Calculated properties

crystal & space group & method & result \\
\hline
SrFeGe & P4/nmm, tetragonal & r2SCAN meta-GGA & mean Bader charge (Sr) 1.29 e; mean Bader charge (Fe) 0.17 e; mean Bader charge (Ge) -1.46 e \\
ScRhIr2B & P4/mmm & r2SCAN meta-GGA & mean Bader charge (Sc) 1.73 e; mean Bader charge (Rh) -0.36 e; mean Bader charge (Ir) -0.71 e; mean Bader charge (B) 0.05 e \\
C12H8Cl2N2O2Os & Pc & r2SCAN+rVV10 & mean Bader charge (N) -1.32 e; mean Bader charge (H) 0.11 e; mean Bader charge (Os) 1.38 e; mean Bader charge (C) 0.33 e; mean Bader charge (O) -1.21 e; mean Bader charge (Cl) -0.58 e \\
Ta$_{2}$NbPt$_{8}$ & C2/m, monoclinic & r2SCAN meta-GGA & mean Bader charge (Ta) 1.79 e; mean Bader charge (Nb) 1.70 e; mean Bader charge (Pt) -0.66 e \\